First-principles data

r²SCAN+rVV10 predicts that SrBaI₄ (P2₁2₁2₁) has a unit cell volume of 1044 Å³ and a number of formula units Z of 4.
DFT-r2SCAN predicts that Al₂InN₃ (Cc) has a unit cell volume (Z = 4) of 285.4 Å³.
DFT-PBEsol predicts that lithium azide (R3̄m) has a unit cell volume (hexagonal axes) of 130.2 Å³, a number of atoms in the cell of 12 and a volume per atom of 10.85 Å³.
r²SCAN+U gives Co₂LiO₄ (Imma) a unit cell volume (28 atoms) of 253.4 Å³ and a volume per atom of 9.050 Å³.
DFT-PBEsol predicts that ordered LaCd₀.₅Zn₀.₅SbO (P4̄m2) has a unit cell volume of 171.8 Å³ and a number of atoms in the cell of 8.
DFT-r2SCAN predicts that V2IrB2 (Cmmm) has a unit cell volume (10 atoms) of 100.2 Å³ and a volume per atom of 10.02 Å³.
DFT-r2SCAN predicts that CdLuCsSe₃ (Cmcm) has a unit cell volume (Z = 4) of 749.5 Å³ and a volume per atom of 31.23 Å³.
PET-MAD-S 1.6 (machine-learned potential) gives Ga₅N₂Sb₃ (R3m) a unit cell volume (hexagonal axes, Z = 3) of 641.2 Å³.
DFT-PBE predicts that ZrTi4N5 (C2/m) has a unit cell volume (20 atoms) of 202.6 Å³.
DFT-PBEsol predicts that Cd₄SSe₂Te (Cm) has a unit cell volume of 459.6 Å³, a number of formula units Z of 2 and a volume per atom of 28.73 Å³.
DFT-PBEsol predicts that Ca5Pd3Sb2 (R-3m) has a unit cell volume (hexagonal axes, 30 atoms) of 697.2 Å³ and a volume per atom of 23.24 Å³.
DFT-r2SCAN gives Ga₃Ru₄V (R3̄m) a unit cell volume (hexagonal axes) of 321.8 Å³ and a number of atoms in the cell of 24.
DFT-r2SCAN predicts that Pt4Sn6Sb3Te3 (R3) has a unit cell volume (hexagonal axes) of 1282 Å³, a number of formula units Z of 3 and a volume per atom of 26.70 Å³.
DFT-r2SCAN gives Mg3In5 (I4/mmm) a unit cell volume of 376.5 Å³ and a number of atoms in the cell of 16.
r²SCAN+U gives AlFeBP₃O₁₂ (P6̄) a unit cell volume (36 atoms) of 401.0 Å³.
DFT-PBEsol gives SnGeO4 (P2/c) a unit cell volume of 126.3 Å³ and a number of formula units Z of 2.
DFT-r2SCAN predicts that ordered Sr₃Si₀.₂₅Ge₀.₇₅O (Pm) has a unit cell volume of 517.4 Å³ and a number of atoms in the cell of 20.
DFT-PBEsol predicts that Mg₃S₂Se (I4̄m2) has a unit cell volume of 284.3 Å³ and a number of atoms in the cell of 12.
DFT-r2SCAN predicts that GaLuF₆ (R3̄) has a unit cell volume (hexagonal axes) of 347.3 Å³, a number of formula units Z of 3 and a volume per atom of 14.47 Å³.
DFT-PBE predicts that GeB₂O₅ (C222₁) has a unit cell volume of 484.8 Å³ and a number of atoms in the cell of 32.
r²SCAN+SOC predicts that Ag2In4BiSbTe4 (C222) has a unit cell volume (24 atoms) of 842.5 Å³.
CHGNet 0.3.0 (machine-learned potential) gives ordered SnSe₀.₇₅S₀.₂₅ (Pm3̄m) a unit cell volume of 217.2 Å³, a number of atoms in the cell of 8 and a volume per atom of 27.14 Å³.
DFT-r2SCAN gives Mo₄InLiS₈ (F4̄3m) a unit cell volume (56 atoms) of 1028 Å³ and a volume per atom of 18.36 Å³.
DFT-r2SCAN gives Y2NiBeSi2 (Pmm2) a unit cell volume of 107.5 Å³ and a number of formula units Z of 1.